| Crystal | Symmetry | Functional | Result |
|---|---|---|---|
| Ir3 La2 Ni1 | #166 | N12 | unit cell volume (hexagonal axes, 18 atoms) 323.9 Å³ |
| Cd8 S1 Se1 Te6 | #8 | Stillinger-Weber (force field) | unit cell volume 1021 Å³; number of formula units Z 2; volume per atom 31.91 Å³ |
| Co1 Ru7 | #123 | DFT (PBEsol) | unit cell volume 103.9 Å³; number of atoms in the cell 8; volume per atom 12.98 Å³ |
| La2LuAlO6 | P4/mmm | r2SCAN meta-GGA | unit cell volume (10 atoms) 130.3 Å³; volume per atom 13.03 Å³ |
| As2 Ba2 Mg2 O1 | #139 | r2SCAN meta-GGA | unit cell volume 331.9 Å³; number of atoms in the cell 14 |
| Al2 Ga1 Sb3 | #9 | r2SCAN meta-GGA | unit cell volume 702.3 Å³; number of atoms in the cell 24 |
| Bi1 F6 O4 V3 | #139 | PBE+U | unit cell volume (Z = 4) 574.6 Å³ |
| As4 Au3 La3 | #12 | r2SCAN meta-GGA | unit cell volume (Z = 2) 518.0 Å³ |